Simulation summary

rVV10 run on Zr4HfS3Se7 (space group P3m1), under uniaxial strain of +3% in the [11-20] direction, other dimensions fixed finished: strain energy Es = 7.671 meV/atom, uniaxial stress σ (positive in tension) = 3.164 GPa